Computed values

InGa4As5 (space group Imm2) | LDA | volume of the conventional unit cell: 464.3 Å³ | number of atoms in the cell: 20 | volume per atom: 23.22 Å³
marcasite FeS2 | r²SCAN | volume of the conventional unit cell (6 atoms): 80.84 Å³
GaB2AlN3As (space group Pm) | GGA-PBEsol | volume of the conventional unit cell: 82.36 Å³ | number of formula units Z: 1
In2AlSb3 (space group P-3m1) | r²SCAN | volume of the conventional unit cell: 159.8 Å³ | number of atoms in the cell: 6 | volume per atom: 26.63 Å³
LiAgGa2Te4 (space group I-4) | PBE+D3 | volume of the conventional unit cell: 481.9 Å³ | number of formula units Z: 2
ZnCd3Hg2S4Se2 (space group P1) | HSE | volume of the conventional unit cell (12 atoms): 309.1 Å³
TiPtAl (space group Pnma) | r²SCAN | volume of the conventional unit cell: 191.6 Å³ | number of formula units Z: 4
HfMoN2 (space group P-6m2) | WC | volume of the conventional unit cell (4 atoms): 42.71 Å³